DFT results

wurtzite InN (space group P63mc) | r2SCAN | volume of the unit cell (Z = 2) 62.58 Å³
hexagonal HgS (mercuric sulfide) (space group P6_3mc, #186) | LDA | unit-cell volume (Z = 4) 201.1 Å³ | volume per atom 25.14 Å³
cubic Zn3PbTe4 (space group P-43m, #215) | PBEsol | unit cell volume (Z = 1) 257.1 Å³ | volume per atom 32.14 Å³
rhombohedral Ta2W3 (space group R-3m, #166) | PBEsol | conventional cell volume (hexagonal axes, 15 atoms) 244.5 Å³